Calculated properties

orthorhombic ordered W0.5Mo0.5 (Cmmm) / DFT (PBE) / unit cell volume: 63.77 Å³ / number of atoms in the cell: 4
hexagonal Nb3Ti3Ge2Si (P-62m) / DFT (PBEsol) / unit cell volume (9 atoms): 142.9 Å³
hexagonal rubidium dichloroiodate (RbICl2) (P6_3/mmc) / r2SCAN+D3(BJ) / unit cell volume: 364.5 Å³ / number of atoms in the cell: 8 / volume per atom: 45.56 Å³
orthorhombic Sr3SiO (Imma) / hybrid DFT (HSE06) / unit cell volume: 512.0 Å³ / number of formula units Z: 4
trigonal Al3GaAs3Sb (P3m1) / PET-MAD-S 1.6 (machine-learned potential) / unit cell volume: 196.1 Å³ / number of atoms in the cell: 8 / volume per atom: 24.51 Å³
rhombohedral VNbCu2O6 (R3) / DFT (PBEsol) / unit cell volume (hexagonal axes, Z = 3): 311.5 Å³
rhombohedral In4ZnP4Se (R3m) / DFT (PBEsol) / unit cell volume (hexagonal axes, 30 atoms): 746.6 Å³ / volume per atom: 24.89 Å³
orthorhombic NiNaRb2O3 (Amm2) / DFT (r2SCAN) / unit cell volume: 252.8 Å³ / number of atoms in the cell: 14
rhombohedral Cu4SrAs2 (R-3m) / DFT (r2SCAN) / unit cell volume (hexagonal axes): 353.4 Å³ / number of atoms in the cell: 21
3R-Ta2CS2 (R-3m) / vdW-DF-cx / unit cell volume (hexagonal axes): 235.2 Å³ / number of formula units Z: 3
orthorhombic TiCaN2 (Pmmn) / DFT (PBEsol) / unit cell volume: 104.9 Å³ / number of atoms in the cell: 8 / volume per atom: 13.11 Å³
CaCu5-type Co5Gd / MACE-MPA-0 (machine-learned potential) (remark: not the ground state) / unit cell volume: 83.44 Å³ / number of formula units Z: 1 / volume per atom: 13.91 Å³
Ba4Ir4Ga2SiGe (I4mm) / DFT (PBEsol) / unit cell volume (24 atoms): 607.8 Å³ / volume per atom: 25.32 Å³
tetragonal W2VGe3Si3 (I4mm) / MACE-MPA-0 (machine-learned potential) / unit cell volume (18 atoms): 255.5 Å³
monoclinic Bi2Ir (C2/m) / SevenNet-l3i5 (machine-learned potential) / unit cell volume (Z = 4): 317.1 Å³ / volume per atom: 26.42 Å³
hexagonal trilithium antimonide (P6_3/mmc) / PET-OMat-S (machine-learned potential) / unit cell volume (8 atoms): 158.4 Å³
tetragonal Cd2GeTe4 (I-4) / HSE06+D3 / unit cell volume: 436.2 Å³ / number of atoms in the cell: 14
trigonal Zn5MgSe4Te2 (P31m) / SevenNet-l3i5 (machine-learned potential) / unit cell volume: 315.1 Å³ / number of formula units Z: 1
monoclinic Pt5W (P2/m) / PET-OMAD-S (machine-learned potential) / unit cell volume (Z = 1): 90.22 Å³
trigonal Ga3BN3P (P3m1) / TM (remark: doubtful: the cell isn't fully relaxed) / unit cell volume (8 atoms): 92.74 Å³ / volume per atom: 11.59 Å³
orthorhombic Cu3BaO4 (Cmmm) / DFT (r2SCAN) / unit cell volume: 239.0 Å³ / number of atoms in the cell: 16
orthorhombic Mo2GeB2 (Pmmn) / DFT (r2SCAN) / unit cell volume (Z = 2): 112.1 Å³ / volume per atom: 11.21 Å³
V9TiRe2 (Cmmm) / DFT (r2SCAN) / unit cell volume (Z = 2): 327.3 Å³
monoclinic K4P3Br3 (Cm) / PBE+D4 / unit cell volume: 773.0 Å³ / number of atoms in the cell: 20
monoclinic TaTiO4 (P2/c) / r2SCAN+rVV10 / unit cell volume (Z = 2): 133.1 Å³
trigonal W4S3Se4Te (P3m1) / PET-OMat-S+D3(BJ) (machine-learned potential) / unit cell volume (12 atoms): 235.0 Å³
tetragonal silver selenogallate (AgGaSe2) (P4_2/m) / hybrid DFT (HSE06) / unit cell volume: 278.6 Å³ / number of formula units Z: 2 / volume per atom: 34.83 Å³
tetragonal Sn16Zn8Cd7WSb32 (P-4) / r2SCANh / unit cell volume (Z = 1): 2109 Å³
triclinic PtSnHfSe3S3 (P1) / BEEF-vdW / unit cell volume (9 atoms): 234.8 Å³
rhombohedral InZr2N (R-3m) / DFT (PBEsol) / unit cell volume (hexagonal axes, 12 atoms): 204.7 Å³
orthorhombic Sn2NbLa (Pmma) / DFT (r2SCAN) / unit cell volume (Z = 8): 873.9 Å³
orthorhombic Al3Sm2Ge4 (Cmce) / DFT (r2SCAN) / unit cell volume (36 atoms): 709.6 Å³